| Crystal | Space group | Functional | Result |
|---|---|---|---|
| BPrRh$_{3}$ | Pm$\bar{3}$m, cubic | DFT (r2SCAN) | Pr-site V$_{zz}$ 0.00 ×10²¹ V/m²; Rh-site V$_{zz}$ -4.29 ×10²¹ V/m²; rhodium electric field gradient (EFG) asymmetry parameter 0.00; B-site V$_{zz}$ 0.00 ×10²¹ V/m² |
| AtCl$_{2}$Cs | R$\bar{3}$m, rhombohedral | r2SCAN+rVV10 | Cl-site V$_{zz}$ 19.9 ×10²¹ V/m²; chlorine electric field gradient (EFG) asymmetry parameter 0.00; abs(C$_{Q}$) for Cl 39.3 MHz; highest NQR transition frequency for Cl 19.6 MHz |
| Pt$_{2}$Tm | Fd$\bar{3}$m, cubic | DFT (r2SCAN) | Tm-site V$_{zz}$ 0.00 ×10²¹ V/m² |
| PdC$_{10}$N$_{2}$H$_{10}$Cl$_{2}$ | P$\bar{1}$, triclinic | r2SCAN+rVV10 | N-site V$_{zz}$ -3.93 ×10²¹ V/m²; nitrogen electric field gradient (EFG) asymmetry parameter 0.09; abs(C$_{Q}$) for N 1.94 MHz; highest NQR transition frequency for N 1.50 MHz; Cl-site V$_{zz}$ 18.4 ×10²¹ V/m²; chlorine electric field gradient (EFG) asymmetry parameter 0.15 |
| Fe$_{17}$Ni$_{12}$ | I$\bar{4}$3m, cubic | DFT (r2SCAN) | Ni-site V$_{zz}$ -1.39 ×10²¹ V/m²; nickel electric field gradient (EFG) asymmetry parameter 0.16; abs(C$_{Q}$) for Ni 5.43 MHz; highest NQR transition frequency for Ni 2.73 MHz |
| Ga$_{6}$VY$_{2}$ | P$\bar{3}$m1, trigonal | DFT (r2SCAN) | Y-site V$_{zz}$ 2.52 ×10²¹ V/m²; yttrium electric field gradient (EFG) asymmetry parameter 0.09; V-site V$_{zz}$ -1.71 ×10²¹ V/m²; vanadium electric field gradient (EFG) asymmetry parameter 0.26; abs(C$_{Q}$) for V 2.15 MHz; highest NQR transition frequency for V 0.457 MHz |
| Co$_{3}$SiW$_{2}$ | P6$_{3}$/mmc, hexagonal | DFT (r2SCAN) | Si-site V$_{zz}$ -2.91 ×10²¹ V/m²; silicon electric field gradient (EFG) asymmetry parameter 0.00 |
| Cl$_{6}$CrIn$_{2}$Na | P2$_{1}$/c, monoclinic | r2SCAN+U+rVV10 | Na-site V$_{zz}$ 0.153 ×10²¹ V/m²; sodium electric field gradient (EFG) asymmetry parameter 0.20; abs(C$_{Q}$) for Na 0.385 MHz; highest NQR transition frequency for Na 0.194 MHz; In-site V$_{zz}$ 1.90 ×10²¹ V/m²; indium electric field gradient (EFG) asymmetry parameter 0.51 |
| CsMgPbRb | Ama2, orthorhombic | DFT (r2SCAN) | Cs-site V$_{zz}$ -4.33 ×10²¹ V/m²; cesium electric field gradient (EFG) asymmetry parameter 0.20; abs(C$_{Q}$) for Cs 0.359 MHz; highest NQR transition frequency for Cs 0.077 MHz; Rb-site V$_{zz}$ -2.36 ×10²¹ V/m²; rubidium electric field gradient (EFG) asymmetry parameter 0.27 |
| La$_{2}$PdRh$_{2}$ | Immm, orthorhombic | DFT (r2SCAN) | La-site V$_{zz}$ 5.74 ×10²¹ V/m²; lanthanum electric field gradient (EFG) asymmetry parameter 0.57; abs(C$_{Q}$) for La 28.6 MHz; highest NQR transition frequency for La 5.92 MHz; Rh-site V$_{zz}$ 15.4 ×10²¹ V/m²; rhodium electric field gradient (EFG) asymmetry parameter 0.20 |
| Cu$_{2}$Ga$_{4}$NiY | R$\bar{3}$m, rhombohedral | DFT (r2SCAN) | Y-site V$_{zz}$ 0.45 ×10²¹ V/m²; yttrium electric field gradient (EFG) asymmetry parameter 0.00; Ni-site V$_{zz}$ -2.22 ×10²¹ V/m²; nickel electric field gradient (EFG) asymmetry parameter 0.00; abs(C$_{Q}$) for Ni 8.68 MHz; highest NQR transition frequency for Ni 4.34 MHz |
| IrO$_{5}$Rb$_{4}$ | I4, tetragonal | DFT (r2SCAN) | Rb-site V$_{zz}$ -7.22 ×10²¹ V/m²; rubidium electric field gradient (EFG) asymmetry parameter 0.92; abs(C$_{Q}$) for Rb 23.3 MHz; highest NQR transition frequency for Rb 13.2 MHz |
| CsF$_{6}$Fe$_{2}$ | C2/m, monoclinic | r2SCAN+U | Cs-site V$_{zz}$ 0.69 ×10²¹ V/m²; cesium electric field gradient (EFG) asymmetry parameter 0.96; abs(C$_{Q}$) for Cs 0.057 MHz; highest NQR transition frequency for Cs 0.011 MHz |
| CCe$_{2}$Sc$_{2}$Si$_{2}$ | I4/mmm, tetragonal | DFT (r2SCAN) | Sc-site V$_{zz}$ -10.5 ×10²¹ V/m²; scandium electric field gradient (EFG) asymmetry parameter 0.02; abs(C$_{Q}$) for Sc 56.0 MHz; highest NQR transition frequency for Sc 12.0 MHz; Si-site V$_{zz}$ -0.29 ×10²¹ V/m²; silicon electric field gradient (EFG) asymmetry parameter 0.00 |
| AuCuInPt | I$\bar{4}$m2, tetragonal | DFT (r2SCAN) | Cu-site V$_{zz}$ -3.17 ×10²¹ V/m²; copper electric field gradient (EFG) asymmetry parameter 0.00; abs(C$_{Q}$) for Cu 16.9 MHz; highest NQR transition frequency for Cu 8.44 MHz; In-site V$_{zz}$ -4.33 ×10²¹ V/m²; indium electric field gradient (EFG) asymmetry parameter 0.00 |
| GaNi$_{2}$Ti | P6$_{3}$/mmc, hexagonal | DFT (r2SCAN) | Ni-site V$_{zz}$ -2.82 ×10²¹ V/m²; nickel electric field gradient (EFG) asymmetry parameter 0.00; abs(C$_{Q}$) for Ni 11.0 MHz; highest NQR transition frequency for Ni 5.52 MHz; Ti-site V$_{zz}$ 8.47 ×10²¹ V/m²; titanium electric field gradient (EFG) asymmetry parameter 0.00 |
| Fr3InBi2 | Ibam | r2SCAN+rVV10 | In-site V$_{zz}$ 0.32 ×10²¹ V/m²; indium electric field gradient (EFG) asymmetry parameter 0.78; abs(C$_{Q}$) for In 5.90 MHz; highest NQR transition frequency for In 0.933 MHz; Bi-site V$_{zz}$ -59.0 ×10²¹ V/m²; bismuth electric field gradient (EFG) asymmetry parameter 0.18 |
| BaBiPd$_{3}$ | Imma, orthorhombic | r2SCAN+rVV10 | Ba-site V$_{zz}$ 3.29 ×10²¹ V/m²; barium electric field gradient (EFG) asymmetry parameter 0.77; abs(C$_{Q}$) for Ba 18.8 MHz; highest NQR transition frequency for Ba 10.3 MHz; Bi-site V$_{zz}$ 27.4 ×10²¹ V/m²; bismuth electric field gradient (EFG) asymmetry parameter 0.24 |
| AtH$_{2}$Li | Cmcm, orthorhombic | r2SCAN+rVV10 | Li-site V$_{zz}$ 0.037 ×10²¹ V/m²; lithium electric field gradient (EFG) asymmetry parameter 0.27; abs(C$_{Q}$) for Li 0.036 MHz; highest NQR transition frequency for Li 0.018 MHz; H-site V$_{zz}$ 3.23 ×10²¹ V/m²; hydrogen electric field gradient (EFG) asymmetry parameter 0.01 |
| Ba$_{2}$CoNpO$_{6}$ | Fm$\bar{3}$m, cubic | r2SCAN+U | Ba-site V$_{zz}$ 0.37 ×10²¹ V/m²; barium electric field gradient (EFG) asymmetry parameter 0.00; abs(C$_{Q}$) for Ba 2.09 MHz; highest NQR transition frequency for Ba 1.04 MHz; Co-site V$_{zz}$ 9.87 ×10²¹ V/m²; cobalt electric field gradient (EFG) asymmetry parameter 0.00 |
| spinel MgO$_{4}$Rh$_{2}$ | - | DFT (r2SCAN) | Mg-site V$_{zz}$ 0.00 ×10²¹ V/m²; Rh-site V$_{zz}$ -2.59 ×10²¹ V/m²; rhodium electric field gradient (EFG) asymmetry parameter 0.00; O-site V$_{zz}$ -2.05 ×10²¹ V/m²; oxygen electric field gradient (EFG) asymmetry parameter 0.00; abs(C$_{Q}$) for O 1.27 MHz |
| IrPtRhTa | Pmmm, orthorhombic | DFT (r2SCAN) | Ta-site V$_{zz}$ 3.30 ×10²¹ V/m²; abs(C$_{Q}$) for Ta 253 MHz; highest NQR transition frequency for Ta 54.1 MHz; Rh-site V$_{zz}$ 2.33 ×10²¹ V/m²; rhodium electric field gradient (EFG) asymmetry parameter 0.76 |
| ZnMo2O7 | P21 | DFT (r2SCAN) | Zn-site V$_{zz}$ 3.84 ×10²¹ V/m²; zinc electric field gradient (EFG) asymmetry parameter 0.40; abs(C$_{Q}$) for Zn 11.3 MHz; highest NQR transition frequency for Zn 3.30 MHz |
| BFe$_{2}$GaO$_{5}$ | Pbam, orthorhombic | r2SCAN+U | Ga-site V$_{zz}$ -3.69 ×10²¹ V/m²; gallium electric field gradient (EFG) asymmetry parameter 0.88; abs(C$_{Q}$) for Ga 15.3 MHz; highest NQR transition frequency for Ga 8.56 MHz; B-site V$_{zz}$ 2.62 ×10²¹ V/m²; boron electric field gradient (EFG) asymmetry parameter 0.04 |
| GaIn$_{6}$Sn | P$\bar{1}$, triclinic | DFT (r2SCAN) | Ga-site V$_{zz}$ -5.06 ×10²¹ V/m²; gallium electric field gradient (EFG) asymmetry parameter 0.54; abs(C$_{Q}$) for Ga 20.9 MHz; highest NQR transition frequency for Ga 11.0 MHz; Sn-site V$_{zz}$ -9.75 ×10²¹ V/m²; tin electric field gradient (EFG) asymmetry parameter 0.33 |
| Br$_{4}$GeI$_{3}$ | Amm2, orthorhombic | r2SCAN+rVV10 | Ge-site V$_{zz}$ -0.54 ×10²¹ V/m²; germanium electric field gradient (EFG) asymmetry parameter 0.78; abs(C$_{Q}$) for Ge 2.57 MHz; highest NQR transition frequency for Ge 0.407 MHz |
| Y2ZnRhO6 | P21/c | DFT (r2SCAN) | Y-site V$_{zz}$ -7.50 ×10²¹ V/m²; yttrium electric field gradient (EFG) asymmetry parameter 0.52; Zn-site V$_{zz}$ 2.02 ×10²¹ V/m²; zinc electric field gradient (EFG) asymmetry parameter 0.75; abs(C$_{Q}$) for Zn 5.96 MHz; highest NQR transition frequency for Zn 1.64 MHz |
| SiTe$_{3}$Ti | R$\bar{3}$, rhombohedral | r2SCAN+rVV10 | Ti-site V$_{zz}$ -3.99 ×10²¹ V/m²; titanium electric field gradient (EFG) asymmetry parameter 0.21; abs(C$_{Q}$) for Ti 23.8 MHz; highest NQR transition frequency for Ti 5.09 MHz; Si-site V$_{zz}$ -3.54 ×10²¹ V/m²; silicon electric field gradient (EFG) asymmetry parameter 0.06 |
| Bi$_{5}$TiY$_{3}$ | P6$_{3}$/mcm, hexagonal | r2SCAN+rVV10 | Y-site V$_{zz}$ 1.71 ×10²¹ V/m²; yttrium electric field gradient (EFG) asymmetry parameter 0.06; Ti-site V$_{zz}$ -4.06 ×10²¹ V/m²; titanium electric field gradient (EFG) asymmetry parameter 0.00; abs(C$_{Q}$) for Ti 24.2 MHz; highest NQR transition frequency for Ti 5.19 MHz |
| GaIrLaO$_{6}$ | P$\bar{3}$1c, trigonal | DFT (r2SCAN) | La-site V$_{zz}$ -9.30 ×10²¹ V/m²; lanthanum electric field gradient (EFG) asymmetry parameter 0.06; abs(C$_{Q}$) for La 46.3 MHz; highest NQR transition frequency for La 9.93 MHz; Ga-site V$_{zz}$ 1.28 ×10²¹ V/m²; gallium electric field gradient (EFG) asymmetry parameter 0.14 |
| K$_{2}$Li$_{2}$O$_{7}$P$_{2}$ | C2/c, monoclinic | DFT (r2SCAN) | K-site V$_{zz}$ 1.99 ×10²¹ V/m²; potassium electric field gradient (EFG) asymmetry parameter 0.76; abs(C$_{Q}$) for K 2.91 MHz; highest NQR transition frequency for K 1.59 MHz; Li-site V$_{zz}$ -0.096 ×10²¹ V/m²; lithium electric field gradient (EFG) asymmetry parameter 0.16 |
| Mg3In2Ga4 | C2/c | DFT (r2SCAN) | In-site V$_{zz}$ -3.41 ×10²¹ V/m²; indium electric field gradient (EFG) asymmetry parameter 0.75; abs(C$_{Q}$) for In 63.7 MHz; highest NQR transition frequency for In 10.1 MHz |